Computed values

BaNi2Sc8O15 [Cmc21] by r2SCAN+U -> electron mass (along c) 18 m_e, electron mass (along b) 36 m_e, electron mass (along a) 44 m_e
monoclinic Li3NbO4 [P2/c], Li(i) by HSE06 (remark: further charges may be stable) -> transition level above valence band (+1/0) 4.58 eV, transition level below conduction band (+1/0) 0.90 eV
tetragonal K2RaSnPo4 [I-42m] by HSE06 -> computed least direct gap 1.05 eV, computed band gap with spin-orbit coupling 0.69 eV, computed least direct gap with spin-orbit coupling 0.78 eV
orthorhombic Ti2CuZn6 [Cmmm] by r2SCAN (remark: metallic, and in good metals electrons carry most of the heat) -> bulk over shear modulus 1.97, longitudinal sound speed 5.05 km/s, transverse sound speed 2.78 km/s, mean sound speed 3.10 km/s, Debye temperature 378 K, minimum lattice thermal conductivity 0.99 W/(m K)
rhombohedral Sn3TeSe8 [R-3m], +1.5% shear strain between [11-20] and [0001] by r2SCAN+D3(BJ) -> density of states within about 0.4 eV of the Fermi level 0.115 states/eV per atom, energy relative to the unstrained cell 0.150 meV/atom, shear stress 0.122 GPa
CuGeSiP3 [Cm] by HSE06 + SOC -> hole mass in the heaviest direction 6.4 m_e, hole density of states mass 1.1 m_e, effective density of valence states at 300 K 2.8e+19 per cm³
C17H11NO [Pc] by r2SCAN + SOC -> valence spin splitting 0.00 meV, conduction spin splitting 0.00 meV
tetragonal MgAg2Sn [P4/mmm] by r2SCAN -> elastic constant (C11) 109 GPa, elastic constant (C12) 54.5 GPa, elastic constant (C13) 61.3 GPa, elastic constant (C33) 102 GPa, elastic constant (C44) 21.8 GPa, elastic constant (C66) 26.0 GPa
NASICON-type TlTi2(PO4)3 by r2SCAN -> mean Bader basin volume (Tl) 28.8 Å³, mean Bader basin volume (Ti) 6.8 Å³, mean Bader basin volume (P) 2.7 Å³, mean Bader basin volume (O) 15.4 Å³
rhombohedral KNa2YI6 [R3] by r2SCAN+rVV10 -> net magnetic moment 0.00 μB per atom
trigonal Cu2HfP2 [P-3m1] by TM -> volume 14.8 Å³ per atom
tetragonal La2TiPd3Sn4 [P-4m2], 119Sn Mössbauer spectrum by r2SCAN -> mean isomer shift against CaSnO3 or SnO2 1.75 mm/s
hexagonal TaNiCu [P-6m2] by r2SCAN -> states at the Fermi level 0.66 per eV per atom
monoclinic LiGd2RuO6 [P21/c] by r2SCAN -> electron mass (along b) 1.9 m_e, electron mass (at 22° from the normal to the bc plane) 4.7 m_e
ScRhGa [Pnma] by r2SCAN -> field gradient Vzz (Ga) 6.74 ×10²¹ V/m², field gradient's asymmetry (Ga) 0.28, quadrupole coupling size (Ga) 27.8 MHz, highest NQR line (Ga) 14.1 MHz
orthorhombic Tl2InAt3 [Immm] by r2SCAN shifted to the HSE06 gap + SOC -> refractive index at long wavelengths 3.05, electronic permittivity 9.32, refractive index at 589 nm 3.79, birefringence at long wavelengths 0.010, birefringence at 589 nm 0.212, onset of direct absorption at 1 per μm 1.16 eV